First-principles data

## Hg2O4S in P2/c
rev-vdW-DF2 results
energy of formation: -1.0 eV per atom
measured: formation enthalpy = -743.1 kJ/mol, or -1.1 eV/atom (monoclinic, 298 K)

## Sr2Au4ZnSi3 in P-4m2
DFT (r2SCAN) results
lattice constant a: 4.421 Å
lattice constant c: 10.28 Å

## V2WFe in Fm-3m
MACE-MPA-0 (machine-learned potential) results
shear modulus (Hill average): 85.58 GPa
Young's modulus (Hill average): 232.0 GPa
elastic constant C11: 391.3 GPa
elastic constant C12: 205.8 GPa
elastic constant C44: 81.09 GPa
Poisson's ratio (Hill average): 0.355

## FeNi4Pd in C2/m
DFT (r2SCAN) results
log moment slope with log volume: 0.51
hydrostatic bulk modulus: 204 GPa